Calculated properties

[r2SCAN+SOC] FeCo4Ni4 [No. 139]: Co orbital moment for magnetization along the c axis = 0.076 Bohr magnetons, Ni orbital moment for magnetization along the c axis = 0.043 Bohr magnetons, m_orb(Co) for M ∥ a = 0.071 Bohr magnetons, m_orb(Ni) for M ∥ a = 0.041 Bohr magnetons
[r2SCAN+SOC] Hf2FeZn [P4/mmm]: Fe orbital moment for magnetization along the c axis = 0.051 Bohr magnetons, orbital magnetic moment of zinc with spins along [110] = -0.002 Bohr magnetons